When Ta4Pt (space group C2/m) is calculated with DFT-r2SCAN, the cell volume V (Z = 2) is 172.7 Å³.

When LaGeAlTiO6 (space group F-43m) is calculated with DFT-r2SCAN, the cell volume (Z = 4) is 443.7 Å³ and the volume per atom is 11.09 Å³.

When Ti3RePd2 (space group P4/mmm) is calculated with r2SCAN+rVV10, the unit-cell volume is 91.70 Å³ and the number of atoms in the cell is 6.

We ran DFT-r2SCAN on Ga6NP4As (space group R3) and found that its unit cell volume (hexagonal axes, 36 atoms) is 677.6 Å³.

We ran DFT-r2SCAN on Co2Sn5 (space group C2/c) and found that its conventional cell volume is 558.6 Å³ and its number of formula units Z is 4.

We ran DFT-PBEsol on SrPdZnAsSb (space group P4/nmm) and found that its cell volume is 216.9 Å³, its number of formula units Z is 2 and its volume per atom is 21.69 Å³.

We ran MACE-MPA-0 (machine-learned potential) on BaPbZr2O6 (space group Amm2) and found that its volume of the conventional unit cell (20 atoms) is 306.8 Å³.

When RbVO2 (space group I-42d) is calculated with DFT-r2SCAN, the conventional cell volume is 269.4 Å³, the number of formula units Z is 4 and the volume per atom is 16.84 Å³.